First-principles data

| formula | symmetry | theory | result |
|---|---|---|---|
| AgIn(SeO4)2 | R-3 | r2SCAN | principal component of the electric field gradient at the silver site 1.68 ×10²¹ V/m²; η of the EFG at Ag 0.00; principal component of the electric field gradient at the indium site -2.30 ×10²¹ V/m²; η of the EFG at In 0.00; magnitude of CQ(In) 42.9 MHz; frequency of the uppermost In NQR line 7.15 MHz |
| Au₂YSi | No. 63 | r2SCAN | principal component of the electric field gradient at the yttrium site -1.81 ×10²¹ V/m²; η of the EFG at Y 0.88; principal component of the electric field gradient at the silicon site 2.60 ×10²¹ V/m²; η of the EFG at Si 0.89 |
| phosphenic fluoride | No. 19 | r2SCAN+rVV10 | principal component of the electric field gradient at the phosphorus site -7.86 ×10²¹ V/m²; η of the EFG at P 0.07; principal component of the electric field gradient at the fluorine site 18.0 ×10²¹ V/m²; η of the EFG at F 0.07 |
| CsKB₂H₈ | No. 166 | r2SCAN | principal component of the electric field gradient at the cesium site -2.09 ×10²¹ V/m²; η of the EFG at Cs 0.00; magnitude of CQ(Cs) 0.174 MHz; frequency of the uppermost Cs NQR line 0.037 MHz; principal component of the electric field gradient at the potassium site 0.028 ×10²¹ V/m²; η of the EFG at K 0.00 |
| PdYLa | No. 14 | r2SCAN | principal component of the electric field gradient at the lanthanum site -6.66 ×10²¹ V/m²; η of the EFG at La 0.86; magnitude of CQ(La) 33.2 MHz; frequency of the uppermost La NQR line 6.54 MHz; principal component of the electric field gradient at the yttrium site -4.43 ×10²¹ V/m²; η of the EFG at Y 0.92 |
| PdCuAu2 | P4/mmm | r2SCAN | principal component of the electric field gradient at the palladium site -2.79 ×10²¹ V/m²; η of the EFG at Pd 0.00; magnitude of CQ(Pd) 44.5 MHz; frequency of the uppermost Pd NQR line 13.4 MHz; principal component of the electric field gradient at the copper site 0.39 ×10²¹ V/m²; η of the EFG at Cu 0.00 |
| Sr₃P | No. 166 | r2SCAN+rVV10 | principal component of the electric field gradient at the phosphorus site 2.37 ×10²¹ V/m²; η of the EFG at P 0.00 |
| TbAgSe2 | I41md | r2SCAN | principal component of the electric field gradient at the silver site 3.51 ×10²¹ V/m²; η of the EFG at Ag 0.34 |